Simulation summary

tetragonal MnFe3 (P4/mmm) | MACE-MPA-0 (machine-learned potential) | unit cell volume 45.87 Å³ | number of formula units Z 1
ZrTi5N4 (C2/m) | r2SCAN meta-GGA | conventional cell volume 238.0 Å³ | number of formula units Z 2
trigonal BaBeSe2 (P3m1) | DFT (PBEsol) | volume of the conventional unit cell (4 atoms) 114.6 Å³ | volume per atom 28.64 Å³
rutile VO2 (P42/mnm) | SevenNet-0 (machine-learned potential) | volume of the unit cell (Z = 2) 61.98 Å³
orthorhombic chromium monoboride | optB88-vdW | unit-cell volume (8 atoms) 66.96 Å³
cubic LiRuGa2 (Fm-3m) | r2SCAN meta-GGA | unit cell volume 216.5 Å³ | number of atoms in the cell 16
tetragonal K2Ga3 (I4/mmm) | PET-OMat-S (machine-learned potential) | volume of the conventional unit cell 576.2 Å³ | number of formula units Z 4
cubic Pb2SnTiO6 (Fm-3m) | SevenNet-l3i5 (machine-learned potential) | unit cell volume 532.4 Å³ | number of formula units Z 4
CaGaSi (P63/mmc) | r2SCAN meta-GGA | cell volume V 386.3 Å³ | number of formula units Z 6 | volume per atom 21.46 Å³
rhombohedral TlSnF3 (R3c) | optB86b-vdW | unit cell volume (hexagonal axes, Z = 6) 598.2 Å³ | volume per atom 19.94 Å³
tetragonal CsO4I (I4_1/amd) | SevenNet-0+D3(BJ) (machine-learned potential) | volume of the unit cell 542.8 Å³ | number of atoms in the cell 24
HfAlGe (Cmcm) | DFT (PBEsol) | unit cell volume (12 atoms) 209.1 Å³